MnLiSb (R-3m)
functional: r²SCAN
net magnetic moment μ: 0.00 μB/atom

YAsTe (P4/nmm)
functional: r²SCAN
net magnetic moment μ: 0.00 μB/atom

C40 TaSi<sub>2</sub>
functional: r²SCAN
net magnetic moment μ: 0.00 μB/atom

RbTl<sub>3</sub>Te<sub>2</sub>O<sub>6</sub> (C2)
functional: r2SCAN+rVV10
net magnetic moment μ: 0.00 μB/atom

ordered Cs<sub>0.5</sub>Na<sub>0.5</sub>I (P4/nmm)
functional: HSE06
net magnetic moment μ: 0.00 μB/atom

Bi2ZnTiO6 (R3)
functional: HSE06
net magnetic moment μ: 0.00 μB/atom

BaSbH (P4/nmm)
functional: r2SCAN+rVV10
net magnetic moment μ: 0.00 μB/atom

HgSbF3 (R3m)
functional: optB86b-vdW
net magnetic moment μ: 0.00 μB/atom